Calculated properties

compound & space group & functional & electrons per atom (filled shells, N 2p) & band centre from the valence band top (filled shells, N 2p) [eV] & electrons per atom (filled shells, H 1s) & band centre from the valence band top (filled shells, H 1s) [eV] & electrons per atom (filled shells, Pt 5d) & band centre from the valence band top (filled shells, Pt 5d) [eV] \\
\hline
C15H18ClIN2O2Pt & P-1 & r²SCAN+rVV10 & 3.4 & -5.55 & 0.7 & -5.67 & 8.2 & -2.90 \\